Calculated properties

crystal & symmetry & theory & result \\
\hline
silver indium zirconium sulfide AgInZrS$_{4}$ & Imma, #74 & r2SCAN meta-GGA & average on-site force constant of Ag 52 N/m; average on-site force constant of In 111 N/m; average on-site force constant of Zr 136 N/m; average on-site force constant of S 118 N/m \\
Rb3W2Cl9 & P63/mmc & r2SCAN+U+rVV10 & average on-site force constant of Rb 20 N/m; average on-site force constant of W 276 N/m; average on-site force constant of Cl 82 N/m \\
strontium calcium bismuth nitride Sr$_{2}$CaBiN & P4/mmm, #123 & r2SCAN+rVV10 & average on-site force constant of Sr 83 N/m; average on-site force constant of Ca 69 N/m; average on-site force constant of Bi 60 N/m; average on-site force constant of N 97 N/m \\
iron diboride & Pnma, #62 & r2SCAN meta-GGA & average on-site force constant of Fe 426 N/m; average on-site force constant of B 235 N/m \\
MgZn2P2 & P-3m1 & r2SCAN meta-GGA & average on-site force constant of Mg 46 N/m; average on-site force constant of Zn 90 N/m; average on-site force constant of P 134 N/m \\